film of L-Mg2NF(001) on tetragonal BaTiO3(100); r²SCAN+rVV10 with HSE06 band edges; barrier height for holes going from Mg2NF to BaTiO3: 0.86 eV; barrier height for electrons going from BaTiO3 to Mg2NF: 1.24 eV
P-4m2 AlGaAs2(100) [zincblende (110)] on I4/mmm Bi2O2Se(103); r²SCAN+rVV10 with HSE06 band edges; barrier height for holes going from AlGaAs2 to Bi2O2Se: 0.72 eV
film of tetragonal MgF2(100) on tetragonal AlGaAs2(001) [zincblende (100)]; r²SCAN+rVV10 with HSE06 band edges; barrier height for holes going from MgF2 to AlGaAs2: -6.93 eV; barrier height for electrons going from AlGaAs2 to MgF2: 0.953 eV
film of tetragonal Cu2ZnGeS4(001) on cubic Lu2O3(100); r²SCAN+rVV10 with HSE06 band edges; barrier height for holes going from Cu2ZnGeS4 to Lu2O3: 1.36 eV; barrier height for electrons going from Lu2O3 to Cu2ZnGeS4: -2.69 eV
F-43m ZnTe(110) on Pm-3m BaZrO3(110); r²SCAN+rVV10 with HSE06 band edges; barrier height for holes going from ZnTe to BaZrO3: 3.19 eV; barrier height for electrons going from BaZrO3 to ZnTe: 0.549 eV
film of trigonal Si3N4(10-10) on rhombohedral KYS2(10-14); r²SCAN+rVV10 with HSE06 band edges; barrier height for holes going from Si3N4 to KYS2: -0.57 eV; barrier height for electrons going from KYS2 to Si3N4: 2.32 eV
film of tetragonal AgLaOS(001) on tetragonal AgGaS2(101); r²SCAN+rVV10 with HSE06 band edges; barrier height for holes going from AgLaOS to AgGaS2: 0.333 eV; barrier height for electrons going from AgGaS2 to AgLaOS: 0.456 eV
film of cubic KCl(110) on cubic ErNiSb(110), coincidence cell 2; r²SCAN+rVV10 with HSE06 band edges (remark: 4f levels left out); barrier height for holes going from KCl to ErNiSb: -5.60 eV; barrier height for electrons going from ErNiSb to KCl: 0.598 eV
film of hexagonal InN(10-10) on orthorhombic InS(101); r²SCAN+rVV10 with HSE06 band edges; barrier height for holes going from InN to InS: -1.14 eV; barrier height for electrons going from InS to InN: -2.34 eV
I41/a BaMoO4(101) on P63mc CdSe(10-10); r²SCAN+rVV10 with HSE06 band edges; barrier height for holes going from BaMoO4 to CdSe: -2.22 eV; barrier height for electrons going from CdSe to BaMoO4: 1.85 eV
F-43m SiGe(110) on R-3m RbTbS2(0001); r²SCAN+rVV10 with HSE06 band edges (remark: 4f levels left out); barrier height for holes going from SiGe to RbTbS2: 0.16 eV; barrier height for electrons going from RbTbS2 to SiGe: -1.96 eV
film of tetragonal Si3Ge(210) [diamond structure (310)] on tetragonal Pb2ZrTiO6(100) [perovskite (110)]; r²SCAN+rVV10 with HSE06 band edges; barrier height for holes going from Si3Ge to Pb2ZrTiO6: 3.16 eV